DFT results

When Pt8Sn in I4/mmm is calculated with DFT (PBEsol), the minimum optical phonon frequency ω_min at the Γ point (imaginary modes negative) is 84.76 cm⁻¹.
We ran SevenNet-0 (machine-learned potential) on WIr7 in Fm-3m and found that its minimum optical phonon frequency ω_min at the Γ point (imaginary modes negative) is -49.58 cm⁻¹.
When NbRuNiAl in I-4m2 (at 8 GPa) is calculated with HSE06 hybrid DFT, the minimum optical phonon frequency ω_min at the Γ point (imaginary modes negative) is 169.1 cm⁻¹.
When Hf2W3 in R-3m (lattice parameters set to Ti2W3 values) is calculated with DFT (PBEsol), the minimum optical phonon frequency ω_min at the Γ point (imaginary modes negative) is 140.0 cm⁻¹.